Computed values

amorphous In2O3, Mo on In's site, mean over sites
functional: DFT (r2SCAN)
remark: the same calculation in HSE06 failed its lab check; a learned potential made the glass; only 1 of 6 sites gave a value
(2+/+) CTL above the VBM: 1.80 eV